Within r2SCAN+rVV10 and r2SCAN, Mg<sub>2</sub>SnSiAs<sub>4</sub> in I-4 (remark: signs depend on the cell's orientation) is found to have a piezoelectric stress coefficient (e14) of -0.12 C/m², a piezoelectric stress coefficient (e15) of 0.04 C/m², a piezoelectric stress coefficient (e31) of -0.02 C/m² and a piezoelectric stress coefficient (e36) of -0.12 C/m².
BeGa<sub>2</sub>Te<sub>2</sub> in I4<sub>1</sub>/amd was studied in DFT (r2SCAN), where its net magnetic moment equals 0.00 μB per atom.
Within DFT-PBEsol, La<sub>6</sub>AsP<sub>3</sub>Se<sub>2</sub> in C2 (biaxially strained by +2.4% in the (100) plane) is found to have a volume of 27.8 Å³ per atom.
the NaLiMgCl<sub>4</sub> (101) surface in Imma was studied in DFT (r2SCAN), where its surface energy equals 0.18 J/m².
Within r2SCAN+SOC, RhPt in P4/mmm is found to have a density of states within about 0.2 eV of the Fermi level of 1.565 states/eV per atom.
Within r2SCAN + SOC, holes in the valence band of CdSe<sub>2</sub>O<sub>5</sub> in C2/c is found to have a Seebeck coefficient at 600 K (doping 1e+18 per cm³) of 777 μV/K, a Seebeck coefficient at 600 K (doping 1e+19 per cm³) of 578 μV/K, a Seebeck coefficient at 600 K (doping 1e+20 per cm³) of 380 μV/K and a Seebeck coefficient at 600 K (doping 1e+21 per cm³) of 186 μV/K.
Within r2SCAN+rVV10, (C<sub>4</sub>H<sub>8</sub>O<sub>2</sub>S<sub>2</sub>)(C<sub>4</sub>H<sub>6</sub>O<sub>4</sub>) in P-1 is found to have a mean Bader charge (C) of 0.34 e, a mean Bader charge (H) of 0.17 e, a mean Bader charge (O) of -1.27 e and a mean Bader charge (S) of 1.25 e.
Sc<sub>5</sub>Ni<sub>4</sub>Pd in P4/mmm was studied in DFT (r2SCAN), where its mean Bader charge (Sc) equals 1.50 e, its mean Bader charge (Ni) equals -1.50 e and its mean Bader charge (Pd) equals -1.51 e.
Within r2SCAN+U, a random alloy of SrV0.5Nb0.5O3 in Pm-3m is found to have a volume of 12.5 Å³ per atom.
Within DFT-PBEsol, Fe<sub>9</sub>Co<sub>2</sub>Pd in P4/mmm is found to have a volume of 11.4 Å³ per atom.
Zr<sub>4</sub>CSe<sub>5</sub> in C2/m was studied in DFT (r2SCAN), where its volume equals 21.5 Å³ per atom.
Within r2SCAN+rVV10, Pnma NiSi(001) grown on Pmn2<sub>1</sub> AgCu<sub>2</sub>PS<sub>4</sub>(110) is found to have a shortest distance across of 2.19 Å and an interface dipole of 0.20 eV.
Within DFT (r2SCAN), BiGa<sub>3</sub>(BO<sub>3</sub>)<sub>4</sub> in R32 (at T = 300 K) is found to have a frequency below which heat is carried in 100 nm grains (50%) of 98 cm-1 and a frequency below which heat is carried in 100 nm grains (90%) of 244 cm-1.
Electron carriers in Cd<sub>3</sub>ZnO<sub>4</sub> in Pmn2<sub>1</sub> was studied in HSE06 + SOC, where its Seebeck coefficient at 900 K (doping 1e+18 per cm³) equals -425 μV/K, its Seebeck coefficient at 900 K (doping 1e+19 per cm³) equals -234 μV/K and its Seebeck coefficient at 900 K (doping 1e+20 per cm³) equals -88 μV/K.
PtAg<sub>2</sub>Ga<sub>8</sub> in C2/m was studied in DFT (r2SCAN), where its mean Bader charge (Pt) equals -1.32 e, its mean Bader charge (Ag) equals -0.28 e and its mean Bader charge (Ga) equals 0.23 e.
Within r2SCAN+rVV10, Ag2Zn2S3 in F222 is found to have a computed band gap of 1.21 eV.
Na<sub>2</sub>SrHgBr<sub>6</sub> in R3 was studied in r2SCAN+rVV10, where its hole mass (in the ab plane) equals 8.0 m_e and its hole mass (along c) equals 7.0 m_e.
ScGaBr<sub>6</sub> in Fm-3m was studied in SevenNet-l3i5 (machine-learned potential), where its formation energy equals -1.15 eV per atom.
Within DFT (r2SCAN), MgHfAgIn in P4mm is found to have a wavelength (dip in reflectance) of 490 nm and a reflectance (dip in reflectance) of 54 %.
NaIn2TiBr6 in P-1 was studied in r2SCAN+U+rVV10, where its distance to the next valence band of its spin equals 0.30 eV.
Cu<sub>2</sub>Br<sub>3</sub>Cl in Pm was studied in rVV10, where its bulk modulus equals 21 GPa.
InCl<sub>3</sub> in C2/m was studied in r2SCAN+rVV10, where its gap slope with pressure equals -36.3 meV/GPa, its computed gap slope with log volume equals 0.57 eV, its computed least direct gap slope with log volume equals 1.09 eV and its hydrostatic bulk modulus equals 15.7 GPa.
Within r2SCAN+rVV10 with HSE06 band edges, the P4<sub>2</sub>/mnm GeO<sub>2</sub>(100)/I-43d Bi<sub>4</sub>Si<sub>3</sub>O<sub>12</sub>(110) heterointerface is found to have a valence offset (film less substrate) of -1.06 eV and a conduction offset (film less substrate) of -2.15 eV.
Within DFT (r2SCAN), Mg<sub>6</sub>PdO<sub>8</sub> in Fm-3m is found to have an electrons per atom (filled shells, Pd 4d) of 7.9, a band centre from the valence band top (filled shells, Pd 4d) of -3.27 eV, an electrons per atom (filled shells, O 2p) of 5.3 and a band centre from the valence band top (filled shells, O 2p) of -2.17 eV.